DFT results

[PBE] O6 Sn1 Sr2 Ta1 [C2/m, No. 12]: unit-cell volume = 287.4 Å³, number of formula units Z = 2
[r2SCAN] HfAg [P4/nmm]: cell volume (Z = 2) = 77.24 Å³
[PBE] Al2 Co1 Cu1 [P4/mmm, No. 123]: volume of the unit cell = 49.98 Å³, number of atoms in the cell = 4
[r2SCAN+rVV10] Ag1 Ga1 Hg2 Se4 [I-42m, No. 121]: unit cell volume (16 atoms) = 426.9 Å³
[PBE] Bi1 Nb1 O10 Ta2 [Amm2, No. 38]: cell volume = 507.2 Å³, number of formula units Z = 2
[PET-OMat-S (machine-learned potential)] Al2 Co1 Ga1 [Cmcm, No. 63]: volume of the conventional unit cell = 229.8 Å³, number of atoms in the cell = 16
[r2SCAN] Hf1 Mo2 Ta6 [C2/m, No. 12]: unit cell volume (Z = 2) = 321.3 Å³, volume per atom = 17.85 Å³
[r2SCAN] In2 Li1 Rh1 [Fm-3m, No. 225]: unit cell volume = 269.9 Å³, number of formula units Z = 4
[r2SCAN0] BaTh(PO4)2 [C2/c]: cell volume V = 642.7 Å³, number of atoms in the cell = 48
[rev-vdW-DF2] Ge2 S1 Se1 [Pmc21, No. 26]: volume of the unit cell (8 atoms) = 177.6 Å³
[PET-OMAD-S (machine-learned potential)] nickel subsulfide (Ni3S2) [Cmcm, No. 63]: unit cell volume (Z = 4) = 234.0 Å³
[r2SCAN] ScNbGaC [P63mc]: unit-cell volume (Z = 2) = 123.4 Å³
[revPBE+D3] rock-salt magnesium sulfide: cell volume = 134.3 Å³, number of formula units Z = 4
[HSE12s] Ca3AuN [Pm-3m]: volume of the conventional unit cell = 112.9 Å³, number of formula units Z = 1
[r2SCAN] B1 strontium oxide: cell volume V (Z = 4) = 137.2 Å³
[r2SCAN] MgAl2S4 [I-4]: cell volume V = 310.1 Å³, number of atoms in the cell = 14
[r2SCAN+rVV10] In1 Mo3 Se3 [P63/m, No. 176]: cell volume (Z = 2) = 307.0 Å³
[r2SCAN] Ba6Zn2MnHfMo2O18 [I4/mmm]: unit cell volume (Z = 2) = 798.0 Å³
[PBE] Heusler Mn2VAl: unit-cell volume = 196.5 Å³, number of formula units Z = 4
[MACE-MPA-0 (machine-learned potential)] SnSbO2Cl [Cmcm]: conventional cell volume = 369.8 Å³, number of atoms in the cell = 20
[r2SCAN] Mg5N2S2 [R-3m]: volume of the unit cell (hexagonal axes) = 378.8 Å³, number of formula units Z = 3
[MACE-MPA-0 (machine-learned potential)] scheelite RbO4I: unit cell volume (Z = 4) = 505.7 Å³, volume per atom = 21.07 Å³
[r2SCAN] Ag1 In4 Ni1 [P4/nbm, No. 125]: unit cell volume (12 atoms) = 244.1 Å³, volume per atom = 20.34 Å³
[r2SCAN+rVV10] Cs1 F9 Na1 O2 Y3 [Amm2, No. 38]: volume of the conventional unit cell = 506.9 Å³, number of atoms in the cell = 32
[r2SCAN] CaAl2Ge2 [P-3m1]: cell volume V = 107.7 Å³, number of formula units Z = 1
[r2SCAN] Al1 Ru4 Ti5 [P4/mmm, No. 123]: unit cell volume = 147.0 Å³, number of formula units Z = 1, volume per atom = 14.70 Å³
[r2SCAN] Ti3Os5Ge2 [I4/m]: unit-cell volume (40 atoms) = 568.0 Å³
[PET-OMat-S (machine-learned potential)] Co1 Fe1 Hf8 Zn2 [I4/mmm, No. 139]: unit cell volume = 449.9 Å³, number of atoms in the cell = 24
[PBEsol] β-InGaO3: conventional cell volume (Z = 4) = 251.5 Å³
[MACE-MPA-0 (machine-learned potential)] C2 Mo1 Ta1 [P4/mmm, No. 123]: unit cell volume = 43.48 Å³, number of atoms in the cell = 4
[PBEsol] silver metaphosphate (AgPO3) [C2/m, No. 12]: unit cell volume (Z = 4) = 217.2 Å³
[r2SCAN+rVV10] Ga2 N4 Si1 Zn1 [I-42m, No. 121]: cell volume V (Z = 2) = 171.5 Å³